Calculated properties

Na3NpSn2Se6 [C2/m] was studied in r2SCAN+rVV10, where its field gradient Vzz (Sn) equals -0.28 ×10²¹ V/m² and its field gradient's asymmetry (Sn) equals 0.64.
Y2FeNiSi4 [Amm2] was studied in r²SCAN, where its resistivity times mean free path along worst axis equals 52.4 ×10⁻¹⁶ Ω m².